DFT results

We ran DFT-r2SCAN on monoclinic RbK₂PbF₈ (space group P2/m) and found that its E_form is -2.4 eV per atom. When Ti3Co2PdSi3 (space group Cm) is calculated with DFT-r2SCAN, the E_form is -0.4 eV per atom. We ran DFT-r2SCAN on monoclinic TlMgRuF₆ (space group Cm) and found that its E_form is -2.5 eV per atom. When triclinic IrSi₃As₂ (space group P1) is calculated with DFT-r2SCAN, the E_form is -0.3 eV per atom. When orthorhombic Fr₂PdP (space group Amm2) is calculated with r²SCAN+rVV10, the E_form is -0.4 eV per atom. When cubic Mo₃Zn₂N (space group P4₁32) is calculated with DFT-r2SCAN, the E_form is -0.2 eV per atom. When rhombohedral Na₃Tl₃CaBr₈ (space group R3̄m) is calculated with r²SCAN+rVV10, the E_form is -1.5 eV per atom. When trigonal FeRh₂ (space group P3̄m1) is calculated with DFT-r2SCAN, the E_form is -0.1 eV per atom.